DFT results

- tetragonal LiScO2 [I41/amd, No. 141]: r²SCAN, of the electrons alone refractive index 1.986, birefringence 0.012
- CaAl2O4 [C2]: r²SCAN, of the electrons alone, at long wavelengths refractive index 1.666, birefringence 0.029; vs observed: CaAl2O4 (P21/c): refractive index = 1.643 (at 589 nm, single value), size of the birefringence = 0.02 (single crystal, at 589 nm)
- CsGa2F7 [P4/mmm]: r²SCAN, of the electrons alone, at long wavelengths refractive index 1.482, birefringence 0.012
- RuTe2 [Pa-3]: r²SCAN, of the electrons alone, at long wavelengths refractive index 4.220, birefringence 0.000
- tetragonal Rb2MnCl5 [P4/mmm, No. 123]: PBE+U, of the electrons alone, at long wavelengths refractive index 1.712, birefringence 0.109
- Cs3Ta(O2)4 [I-42m]: r²SCAN, of the electrons alone, at long wavelengths refractive index 1.660, birefringence 0.014
- cubic Na3Al3(BO3)4 [I-43d, No. 220]: r²SCAN, of the electrons alone, at long wavelengths refractive index 1.519, birefringence 0.000
- rhombohedral PbHfF6 [R-3, No. 148]: r²SCAN, of the electrons alone, at long wavelengths refractive index 1.470, birefringence 0.006